{"formula": "MgO", "case": "pair made of oxygen-site nitrogen and oxygen-site fluorine", "xc": "PBE0", "charge-state transition level (2+/1+) referenced to the VBM [eV]": 0.98, "charge-state transition level (1+/0) referenced to the VBM [eV]": 2.38}
{"formula": "anhydrite (CaSO4)", "case": "calcium-site magnesium", "xc": "DD-RSH-CAM", "charge-state transition level (1+/0) referenced to the VBM [eV]": 1.89, "charge-state transition level (1+/0) under the CBM [eV]": 8.94, "charge-state transition level (0/2-) referenced to the VBM [eV]": 8.62, "charge-state transition level (0/2-) under the CBM [eV]": 2.21}
{"formula": "Zn7CdSe8", "sg": "F-43m", "case": "zinc-site iron, at (x, y, z) = (0.0, 0.25, 0.25), Wyckoff 24g", "xc": "r²SCAN with HSE06 band edges", "charge-state transition level (1+/0) referenced to the VBM [eV]": 0.74, "charge-state transition level (1+/0) under the CBM [eV]": 1.47}
{"formula": "Sr2Sc2B4O11", "sg": "P-1", "case": "oxygen-site nitrogen, 1a position with (x, y, z) = (0, 0, 0)", "xc": "HSE06", "remark": "further charges may be stable", "charge-state transition level (0/1-) referenced to the VBM [eV]": 2.54, "charge-state transition level (0/1-) under the CBM [eV]": 3.93}
{"formula": "high-temperature BaGeO3", "case": "germanium interstitial", "xc": "HSE06", "charge-state transition level (4+/2+) referenced to the VBM [eV]": 1.90, "charge-state transition level (4+/2+) under the CBM [eV]": 3.58, "charge-state transition level (2+/2-) referenced to the VBM [eV]": 4.16, "charge-state transition level (2+/2-) under the CBM [eV]": 1.33}
{"formula": "ScYO3", "sg": "Pnma", "case": "scandium-site zirconium", "xc": "r²SCAN with HSE06 band edges", "remark": "further charges may be stable", "charge-state transition level (1+/2-) referenced to the VBM [eV]": 5.42, "charge-state transition level (1+/2-) under the CBM [eV]": 0.91, "charge-state transition level (2-/3-) referenced to the VBM [eV]": 6.10}
{"formula": "AgLa3SiS7", "sg": "P63", "case": "silicon-site aluminum", "xc": "r²SCAN with HSE06 band edges", "charge-state transition level (1+/1-) referenced to the VBM [eV]": 0.25, "charge-state transition level (1+/1-) under the CBM [eV]": 2.55}
{"formula": "InCa3P3", "sg": "Pnma", "case": "calcium-site lithium, 4c site (0.27, 0.25, 0.29)", "xc": "HSE06", "remark": "further charges may be stable", "charge-state transition level (0/1-) referenced to the VBM [eV]": 0.02, "charge-state transition level (0/1-) under the CBM [eV]": 1.66}
{"formula": "aktashite (Hg3Cu6As4S12)", "case": "hydrogen interstitial defect", "xc": "r²SCAN with HSE06 band edges", "remark": "further charges may be stable", "charge-state transition level (1+/1-) referenced to the VBM [eV]": 0.71, "charge-state transition level (1+/1-) under the CBM [eV]": 0.54}
{"formula": "AlN", "case": "aluminum-site scandium", "xc": "HSE06", "remark": "at or just beyond a band edge in HSE06", "charge-state transition level (0/1-) referenced to the VBM [eV]": 5.73, "charge-state transition level (0/1-) under the CBM [eV]": -0.14}
{"formula": "wurtzite-derived Mg2PN3", "case": "nitrogen-site silicon, 8b (0.14, 0.2, 0.55)", "xc": "r²SCAN with HSE06 band edges", "charge-state transition level (0/1-) referenced to the VBM [eV]": 2.56, "charge-state transition level (0/1-) under the CBM [eV]": 2.51}
{"formula": "Ruddlesden-Popper Zn2K3F7", "case": "vacant zinc site", "xc": "r²SCAN with HSE06 band edges", "remark": "further charges may be stable", "charge-state transition level (1-/2-) referenced to the VBM [eV]": 2.28, "charge-state transition level (1-/2-) under the CBM [eV]": 4.35}
{"formula": "SiO2", "sg": "C2221", "case": "silicon-site boron", "xc": "HSE06", "remark": "further charges may be stable", "charge-state transition level (1+/0) referenced to the VBM [eV]": 0.00, "charge-state transition level (1+/0) under the CBM [eV]": 7.49, "charge-state transition level (0/1-) referenced to the VBM [eV]": 1.88, "charge-state transition level (0/1-) under the CBM [eV]": 5.61}
{"formula": "amorphous Al2SiO5", "case": "interstitial Cu, mean over sites", "xc": "HSE06", "remark": "this method failed its lab check; a learned potential made the glass; HSE06 spreads holes too much in silica", "charge-state transition level (2+/1+) referenced to the VBM [eV]": 1.40, "charge-state transition level (2+/1+) under the CBM [eV]": 4.34, "charge-state transition level (1+/0) referenced to the VBM [eV]": 4.66, "charge-state transition level (1+/0) under the CBM [eV]": 1.08, "charge-state transition level (0/1-) referenced to the VBM [eV]": 3.76, "charge-state transition level (0/1-) under the CBM [eV]": 1.98}
{"formula": "Ca2B6O11", "sg": "P21/c", "case": "vacant boron site, crystallographic site 4e, x/a = 0.2, y/b = 0.24, z/c = 0.31", "xc": "r²SCAN with HSE06 band edges", "remark": "further charges may be stable", "charge-state transition level (0/1-) referenced to the VBM [eV]": 2.32, "charge-state transition level (0/1-) under the CBM [eV]": 5.21, "charge-state transition level (1-/2-) referenced to the VBM [eV]": 2.99, "charge-state transition level (1-/2-) under the CBM [eV]": 4.53, "charge-state transition level (2-/3-) referenced to the VBM [eV]": 3.08, "charge-state transition level (2-/3-) under the CBM [eV]": 4.44}
{"formula": "GaIn3P4", "sg": "P-43m", "case": "vacant phosphorus site", "xc": "HSE06", "remark": "further charges may be stable", "charge-state transition level (3+/1+) referenced to the VBM [eV]": 0.21, "charge-state transition level (3+/1+) under the CBM [eV]": 1.36, "charge-state transition level (1+/1-) referenced to the VBM [eV]": 1.17, "charge-state transition level (1+/1-) under the CBM [eV]": 0.40}
{"formula": "AlY3O6", "sg": "Cmc21", "case": "yttrium-site zirconium, 4a position with (x, y, z) = (0, 0.1, 0)", "xc": "DD-RSH-CAM", "remark": "further charges may be stable", "charge-state transition level (1+/0) referenced to the VBM [eV]": 6.33, "charge-state transition level (1+/0) under the CBM [eV]": 1.18, "charge-state transition level (0/2-) referenced to the VBM [eV]": 6.92, "charge-state transition level (0/2-) under the CBM [eV]": 0.59, "charge-state transition level (2-/3-) referenced to the VBM [eV]": 7.11, "charge-state transition level (2-/3-) under the CBM [eV]": 0.41}
{"formula": "In2Se3", "sg": "Cc", "case": "vacant selenium site, 4a position with (x, y, z) = (0.12, 0.42, 0.35)", "xc": "DD-RSH-CAM", "charge-state transition level (2+/0) referenced to the VBM [eV]": 0.27, "charge-state transition level (2+/0) under the CBM [eV]": 1.55}
{"formula": "4H-SiC", "sg": "P63mc", "case": "pair made of silicon-site boron and carbon-site boron", "xc": "r2SCAN", "remark": "at or just beyond a band edge in HSE06", "charge-state transition level (1+/0) referenced to the VBM [eV]": -0.17}
{"formula": "ZnCd3O4", "sg": "Pmn21", "case": "cadmium-site promethium, 2a position with (x, y, z) = (0, 0.16, 0)", "xc": "HSE06", "remark": "further charges may be stable; 4f levels left out", "charge-state transition level (1+/0) referenced to the VBM [eV]": 1.29, "charge-state transition level (1+/0) under the CBM [eV]": 0.01}
{"formula": "Ca3B2N4", "sg": "Pnnm", "case": "boron-site silicon, Wyckoff site 8h, x = 0.24, y = 0.0, z = 0.26", "xc": "r²SCAN with HSE06 band edges", "remark": "further charges may be stable", "charge-state transition level (1+/1-) referenced to the VBM [eV]": 2.34, "charge-state transition level (1+/1-) under the CBM [eV]": 1.23}
{"formula": "Be5Te3Se2", "sg": "I-4m2", "case": "Sb on Te's site, site 2c at 0 0.5 0.25", "xc": "HSE06", "remark": "further charges may be stable", "charge-state transition level (0/1-) referenced to the VBM [eV]": 0.62, "charge-state transition level (0/1-) under the CBM [eV]": 2.03}
{"formula": "AgPS", "sg": "Pnma", "case": "hydrogen interstitial defect", "xc": "HSE06", "charge-state transition level (1+/1-) referenced to the VBM [eV]": 0.57, "charge-state transition level (1+/1-) under the CBM [eV]": 0.32}
{"formula": "matlockite-type SrClF", "case": "vacant strontium site", "xc": "r²SCAN with HSE06 band edges", "charge-state transition level (2+/1+) referenced to the VBM [eV]": 0.66, "charge-state transition level (2+/1+) under the CBM [eV]": 6.71, "charge-state transition level (1+/0) referenced to the VBM [eV]": 0.78, "charge-state transition level (1+/0) under the CBM [eV]": 6.59, "charge-state transition level (0/2-) referenced to the VBM [eV]": 1.64, "charge-state transition level (0/2-) under the CBM [eV]": 5.73}
{"formula": "CdHg3S4", "sg": "I-42m", "case": "mercury-site lanthanum, Wyckoff position 4d (0, 0.5, 0.25)", "xc": "r²SCAN+rVV10 with HSE06 band edges", "charge-state transition level (1+/0) referenced to the VBM [eV]": 0.82, "charge-state transition level (1+/0) under the CBM [eV]": 0.00}
{"formula": "BaY2Te4", "sg": "Pnma", "case": "K on Ba's site", "xc": "HSE06", "charge-state transition level (0/1-) referenced to the VBM [eV]": 0.03, "charge-state transition level (0/1-) under the CBM [eV]": 1.38}
{"formula": "In2Sr2O5", "sg": "C2/m", "case": "strontium-site lanthanum", "xc": "HSE06", "charge-state transition level (1+/0) referenced to the VBM [eV]": 3.01, "charge-state transition level (1+/0) under the CBM [eV]": 0.02}
{"formula": "Ta3O6N", "sg": "Cm", "case": "O vacancy, site 2a at 0.97 0 0.57", "xc": "r²SCAN with HSE06 band edges", "remark": "further charges may be stable; By its imaginary polar vibration the perfect crystal would distort at 0 K, and these numbers are for the undistorted form", "charge-state transition level (2+/1+) referenced to the VBM [eV]": 3.31, "charge-state transition level (2+/1+) under the CBM [eV]": 0.01, "charge-state transition level (1+/0) referenced to the VBM [eV]": 3.32, "charge-state transition level (1+/0) under the CBM [eV]": 0.00}
{"formula": "In2Li2SiSe6", "sg": "Cc", "case": "lithium-site chromium, 4a position with (x, y, z) = (0, 0.1, 0)", "xc": "DD-RSH-CAM", "charge-state transition level (1+/0) referenced to the VBM [eV]": 2.52, "charge-state transition level (1+/0) under the CBM [eV]": 0.48}
{"formula": "BaCl2·H2O", "sg": "Pnma", "case": "chlorine interstitial", "xc": "r²SCAN with HSE06 band edges", "charge-state transition level (1+/1-) referenced to the VBM [eV]": 1.89, "charge-state transition level (1+/1-) under the CBM [eV]": 4.72}
{"formula": "Rb5LiO2Te", "sg": "P4/mmm", "case": "O vacancy", "xc": "HSE06", "remark": "further charges may be stable", "charge-state transition level (2+/1+) referenced to the VBM [eV]": 0.06, "charge-state transition level (2+/1+) under the CBM [eV]": 1.90, "charge-state transition level (1+/0) referenced to the VBM [eV]": 1.35, "charge-state transition level (1+/0) under the CBM [eV]": 0.61}
{"formula": "SnCdCu2TeSe3", "sg": "Cm", "case": "hydrogen interstitial defect", "xc": "HSE06", "charge-state transition level (1+/0) referenced to the VBM [eV]": 0.60, "charge-state transition level (1+/0) under the CBM [eV]": 0.00}